DFT results

crystal & symmetry & system & theory & ER of the wire-grid polarizer (WGP) at 248 nm [dB] & TM transmittance of the wire-grid polarizer at 248 nm [%] \\
\hline
TiTa$_4$N$_6$ & P6$_3$22, no. 182 & gap: HSE06, wavelength: 248, period: 100, width: 30, height: 180 & Meep, on r2SCAN & 58.9 & 34 \\